Calculated properties

r2SCAN+rVV10 predicts that monoclinic SbS2 (space group C2/m) has an energy relative to the most stable decomposition products of 37 meV per atom.
r2SCAN+rVV10 gives YBi2O3Cl3 (space group P21/m) an energy relative to the most stable decomposition products of -14 meV per atom.
r²SCAN predicts that Au3In2Bi (space group R-3m) has an energy relative to the most stable decomposition products of 4 meV per atom.
r²SCAN gives monoclinic Na3MgNi4O8 (space group P2/m) an energy relative to the most stable decomposition products of 19 meV per atom and an E_coh of 4.45 eV per atom.
r²SCAN predicts that rhombohedral Th2Pd5In4 (space group R3m) has an energy relative to the most stable decomposition products of 41 meV per atom and a density of states at the Fermi energy of 0.57 per eV per atom.
PBE gives tetragonal BaIrAl4Si2 (space group P4/mmm) an energy relative to the most stable decomposition products of -41 meV per atom.
r2SCAN+rVV10 predicts that tetragonal PbGaI5 (space group I-4) has an energy relative to the most stable decomposition products of 39 meV per atom.
r²SCAN predicts that V2O5 (space group P212121) has an energy relative to the most stable decomposition products of 35 meV per atom.
r²SCAN predicts that Ac2NiPd (space group C2/m) has an energy relative to the most stable decomposition products of 28 meV per atom.
r²SCAN gives monoclinic Na3Ag2Cu(CN)6 (space group C2/m) an energy relative to the most stable decomposition products of 218 meV per atom.
r2SCAN+rVV10 predicts that trigonal NaBaLaI6 (space group P3) has an energy relative to the most stable decomposition products of 25 meV per atom.
r²SCAN predicts that Zr2SiAs3 (space group P-4m2) has an energy relative to the most stable decomposition products of 33 meV per atom and a density of states at the Fermi energy of 0.26 per eV per atom.
optB86b-vdW gives trigonal Na2Ca2N (space group P-3m1) an energy relative to the most stable decomposition products of 10 meV per atom and a density of states at the Fermi energy of 0.37 per eV per atom.
r2SCAN+rVV10 gives Cs2SnI2Cl2 (space group Fmm2) an energy relative to the most stable decomposition products of -8 meV per atom.
r²SCAN predicts that rhombohedral ordered LuSe0.75S0.25 (space group R-3m) has an energy relative to the most stable decomposition products of 29 meV per atom and a density of states at the Fermi energy of 0.34 per eV per atom.
PBE gives Rb2PtP2 (space group Cmcm) an energy relative to the most stable decomposition products of -105 meV per atom.
r²SCAN predicts that orthorhombic RbHgScTe3 (space group Cmcm) has an energy relative to the most stable decomposition products of 19 meV per atom.
r2SCAN+rVV10 predicts that TiIrP (space group F-43m) has an energy relative to the most stable decomposition products of 99 meV per atom.
r²SCAN gives Al3B4N (space group Cm) an energy relative to the most stable decomposition products of 96 meV per atom.
r2SCAN+U+rVV10 gives K2MnCl4 (space group Cmce) an energy relative to the most stable decomposition products of 21 meV per atom.
r2SCAN+rVV10 gives KFeI4 (space group P4/nbm) an energy relative to the most stable decomposition products of 32 meV per atom.
r²SCAN gives trigonal Na8Ga26N25 (space group P3m1) an energy relative to the most stable decomposition products of 46 meV per atom and a density of states at the Fermi energy of 0.09 per eV per atom.
r²SCAN gives monoclinic sodium nitrate (space group Cc) an energy relative to the most stable decomposition products of 28 meV per atom.
r2SCAN+rVV10 gives tetragonal LiLaO2 (space group I4_1/amd) an energy relative to the most stable decomposition products of 163 meV per atom.